r2SCAN+U run on BaLa3Ni2O8 (Amm2) finished: DOS effective mass m_d* of the conduction band = 1.6 m_e, electron effective density of states (Nc) at 300 K = 5.1e+19 per cm³, CB1–CB2 separation within the CBM spin channel = 3.09 eV, exchange splitting between the conduction band minima of the two spin channels = 1.57 eV, hole mass = 0.68 m_e, m_h* (DOS) = 1.9 m_e